With r²SCAN+U, we obtain for SrCo3P4O14 in P2_1/c an isochoric specific heat capacity (298 K) of 0.593 kJ/(kg K).

With r²SCAN, we obtain for PtVZr2N in P4/mmm a closest V–N contact distance of 1.98 Å, a closest Zr–N contact distance of 2.22 Å and a closest Zr–Pt contact distance of 2.97 Å.